{"formula": "Zr₅Ru₄In", "sg": "P4/mmm", "xc": "mBEEF", "unit-cell volume [Å³]": 180.7, "number of formula units Z": 1}
{"formula": "Pt7Co", "sg": "I4/mmm", "xc": "PBEsol", "remark": "not the ground state", "unit-cell volume [Å³]": 233.7, "number of atoms in the cell": 16, "volume per atom [Å³]": 14.61}
{"formula": "NaIO₃ (sodium iodate)", "sg": "Pm-3m", "xc": "PET-OMat-S (machine-learned potential)", "unit-cell volume [Å³]": 71.27, "number of formula units Z": 1, "volume per atom [Å³]": 14.25}
{"formula": "Ag₃Hg₂Ga₃Se₈", "sg": "P2", "xc": "r²SCAN+rVV10", "conventional cell volume [Å³]": 403.0, "number of atoms in the cell": 16}
{"formula": "NaNCO", "sg": "R3m", "xc": "PET-OMAD-S (machine-learned potential)", "cell volume (hexagonal axes) [Å³]": 171.6, "number of formula units Z": 3}
{"formula": "Pb3Sn2SeTe4", "sg": "I4mm", "xc": "r²SCAN+SOC", "unit-cell volume (Z = 2) [Å³]": 663.5}
{"formula": "RhFe", "sg": "I4₁/amd", "xc": "r2SCAN", "volume of the unit cell (Z = 4) [Å³]": 107.2}
{"formula": "ScRh6SiAs3", "sg": "P-6m2", "xc": "r2SCAN", "unit-cell volume [Å³]": 163.7, "number of atoms in the cell": 11}
{"formula": "BiGaSe₃", "sg": "Cm", "xc": "r²SCAN+rVV10", "volume of the conventional unit cell (20 atoms) [Å³]": 564.4}
{"formula": "TiMoS₅", "sg": "Pmn2₁", "xc": "PBEsol", "unit cell volume (14 atoms) [Å³]": 321.0}
{"formula": "Na₂Zn₃SnAs₄", "sg": "Cm", "xc": "r2SCAN", "cell volume (Z = 2) [Å³]": 450.2}
{"formula": "CGeSi", "sg": "P3m1", "xc": "GFN1-xTB (tight binding)", "unit cell volume (12 atoms) [Å³]": 185.1}